Calculated properties

According to r2SCAN+rVV10, monoclinic NaCa3Ag2O6 (space group Cm) has a net magnetic moment of 0.00 μB per formula unit. At the r²SCAN level, triclinic Ge5SiO12 (space group P-1) shows a net magnetic moment of 0.00 μB per formula unit. At the r²SCAN level, hexagonal Mn3Se4 (space group P6_3/m) (remark: another spin order may be lower) shows a net magnetic moment of 10.81 μB per formula unit. According to r2SCAN+rVV10, tetragonal KGa2AsS2 (space group P-4m2) has a net magnetic moment of 0.00 μB per formula unit. At the HSE06 level, monoclinic Hg7Zn24GeSe32 (space group Cm) shows a net magnetic moment of 0.00 μB per formula unit. At the vdW-DF-cx level, trigonal RuPt3Ni2 (space group P3m1) (remark: another spin order may be lower) shows a net magnetic moment of 1.89 μB per formula unit. At the r²SCAN level, K2Be2O3 (space group P-1) shows a net magnetic moment of 0.00 μB per formula unit. According to r²SCAN, trigonal LiCo5Al6 (space group P-3m1) has a net magnetic moment of 0.00 μB per formula unit. According to r2SCAN+U, Rb2FeGaO4 (space group Pc) has a net magnetic moment of 0.00 μB per formula unit. According to r²SCAN, orthorhombic GdSn22TaO48 (space group Cmm2) (remark: the magnetic order is undecided) has a net magnetic moment of 7.00 μB per formula unit. According to r2SCAN+rVV10, rhombohedral KRhSe2 (space group R-3m) has a net magnetic moment of 0.00 μB per formula unit. According to rev-vdW-DF2, BiGaO3 (space group Cm) has a net magnetic moment of 0.00 μB per formula unit. According to r²SCAN, orthorhombic Nb3MoRu (space group Cmcm) has a net magnetic moment of 0.00 μB per formula unit. At the r²SCAN level, CsAu3Pb4 (space group P4/mmm) shows a net magnetic moment of 0.00 μB per formula unit. According to MS1, cubic ScTiFe4 (space group F-43m) (remark: doubtful) has a net magnetic moment of 6.37 μB per formula unit. At the r2SCAN+D4 level, trigonal AgGeSb2Te5 (space group P3m1) shows a net magnetic moment of 0.00 μB per formula unit. According to v2-sregTM, Mn3B4 (space group Immm) has a net magnetic moment of 6.16 μB per formula unit. According to PBEsol, Sc5Pb3 (space group P63/mcm) has a net magnetic moment of 0.00 μB per formula unit. According to r²SCAN, LiErF4 (space group I41/a) (remark: 4f moments left out) has a net magnetic moment of 0.00 μB per formula unit. At the PBE+U level, monoclinic Tl2Ti7Cr2O19 (space group C2/m) (remark: another spin order may be lower) shows a net magnetic moment of 5.67 μB per formula unit. At the r²SCAN level, SrRh2Ge4 (space group P63/mmc) shows a net magnetic moment of 0.00 μB per formula unit. According to r2SCAN+rVV10, monoclinic Zr6TeS17 (space group Pm) has a net magnetic moment of 0.00 μB per formula unit. At the r²SCAN level, trigonal Cs3Na2YF9 (space group P-3m1) shows a net magnetic moment of 1.00 μB per formula unit. According to r2SCAN+U, trigonal K3Mg2NiF9 (space group P-3m1) has a net magnetic moment of 0.00 μB per formula unit.